DFT results

According to r2SCAN+rVV10 with HSE06 band edges, Au(001) on SrF2(111) (fluorite structure) has a Schottky barrier to the conduction band of 4.46 eV.
According to r2SCAN+rVV10 with HSE06 band edges, W(110) on AlF3(10−10) (rhombohedral trifluoride structure) has a Schottky barrier to the conduction band of 3.61 eV.
According to r2SCAN+rVV10 with HSE06 band edges, fcc Cu(111)/palmierite-type Ba3P2O8(0001) (remark: this method failed a lab check: a barrier's change between two metals on one substrate) has a Schottky barrier to the conduction band of 5.49 eV and a Schottky barrier to the valence band of 1.57 eV.
At the r2SCAN+rVV10 with HSE06 band edges level, Cmcm ZrSi2(021) on R-3 BiI3(01-12) (remark: this method failed a lab check: a barrier's change between two metals on one substrate) shows a Schottky barrier to the conduction band of 0.305 eV and a Schottky barrier to the valence band of 1.70 eV.
At the r2SCAN with hybrid band edges level, amorphous Al0.5Ge0.5O1.5N0.17 on GaN (remark: a learned potential made the glass; this method failed a lab check: barrier for electrons) shows a conduction band offset (Al0.5Ge0.5O1.5N0.17 minus GaN) of 1.78 eV.
At the r2SCAN+rVV10 with HSE06 band edges level, tetragonal TiAl(001)/orthorhombic Sr2In2O5(100) (remark: this method failed a lab check: a barrier's change between two metals on one substrate) shows a Schottky barrier to the conduction band of -0.220 eV and a Schottky barrier to the valence band of 2.52 eV.
According to r2SCAN with HSE06 band edges, IrSi on GaSb(001) (remark: this method failed a lab check: a barrier's change between two contacts on one III–V crystal; this method failed a lab check: a barrier's change between two nitrides or other such compounds on Si or Ge) has a Schottky barrier to the conduction band of 0.26 eV and a Schottky barrier to the valence band of 0.28 eV.
At the r2SCAN+rVV10 with HSE06 band edges level, hexagonal Sr(10-11)/tetragonal Ba2ZnN2(001) (remark: this method failed a lab check: a barrier's change between two metals on one substrate) shows a Schottky barrier to the conduction band of 0.142 eV and a Schottky barrier to the valence band of 1.04 eV.